Compound, Space group, System, Functional, Remark, E_form at the VBM (q = 0) [eV]
CaSrSi, Pnma, "Sr(i) center, in the growth that favours it most", r2SCAN with HSE06 band edges, further charges may be stable, 3.21